| crystal | space group | functional | result |
|---|---|---|---|
| Al2NiCo | No. 123 | GGA-PBEsol | volume of the conventional unit cell (Z = 1) 46.11 Å³ |
| YFe5As | P4/nmm | r²SCAN | volume of the conventional unit cell 208.0 Å³; number of formula units Z 2 |